La$_{3}$Pt$_{4}$Ge$_{4}$ (Immm) was studied in r2SCAN meta-GGA, where its ρλ figure of merit along the worst transport axis equals 25.9 ×10⁻¹⁶ Ω m². Within r2SCAN meta-GGA, CaRhBi (Pnma) is found to have a ρλ figure of merit along the worst transport axis of 25.6 ×10⁻¹⁶ Ω m². Within r2SCAN meta-GGA, Y$_{5}$Cu$_{2}$ (C2/c) is found to have a ρλ figure of merit along the worst transport axis of 57.4 ×10⁻¹⁶ Ω m². Within r2SCAN meta-GGA, LaMgB (Cmcm) is found to have a ρλ figure of merit along the worst transport axis of 27.3 ×10⁻¹⁶ Ω m². Sc$_{3}$AlC$_{3}$ (Pmma) was studied in r2SCAN meta-GGA, where its ρλ figure of merit along the worst transport axis equals 37.8 ×10⁻¹⁶ Ω m². Within r2SCAN meta-GGA, SrPt$_{2}$InSn (P4/nmm) is found to have a ρλ figure of merit along the worst transport axis of 21.4 ×10⁻¹⁶ Ω m². La5Cu2Zn (I4/mcm) was studied in r2SCAN meta-GGA, where its ρλ figure of merit along the worst transport axis equals 25.5 ×10⁻¹⁶ Ω m² and its spin polarisation of the current equals -10 %. La6Au2Zn (Immm) was studied in r2SCAN meta-GGA, where its ρλ figure of merit along the worst transport axis equals 31.3 ×10⁻¹⁶ Ω m². Within r2SCAN meta-GGA, HoAu2 (I4/mmm) is found to have a ρλ figure of merit along the worst transport axis of 16.6 ×10⁻¹⁶ Ω m². Within r²SCAN+rVV10, ZrTiTe$_{4}$ (P2/m) is found to have a ρλ figure of merit along the worst transport axis of 79.3 ×10⁻¹⁶ Ω m². La$_{2}$PdAgAs$_{2}$O$_{2}$ (P-4m2) was studied in r2SCAN meta-GGA, where its ρλ figure of merit along the worst transport axis equals 168 ×10⁻¹⁶ Ω m². InGaBi (P2$_{1}$/m) was studied in r²SCAN+rVV10, where its ρλ figure of merit along the worst transport axis equals 13.7 ×10⁻¹⁶ Ω m². Ti$_{2}$Fe$_{3}$Zn (P6$_{3}$/mmc) was studied in r2SCAN meta-GGA, where its ρλ figure of merit along the worst transport axis equals 16.8 ×10⁻¹⁶ Ω m² and its spin polarisation of the current equals 25 %. SrPdAgSb2 (P4/nmm) was studied in r2SCAN meta-GGA, where its ρλ figure of merit along the worst transport axis equals 43.8 ×10⁻¹⁶ Ω m². LaRh$_{2}$Sn$_{2}$ (P4/nmm) was studied in r2SCAN meta-GGA, where its ρλ figure of merit along the worst transport axis equals 39.9 ×10⁻¹⁶ Ω m². Within r2SCAN meta-GGA, BaAu$_{6}$Sb$_{2}$ (P4/mmm) is found to have a ρλ figure of merit along the worst transport axis of 24.7 ×10⁻¹⁶ Ω m².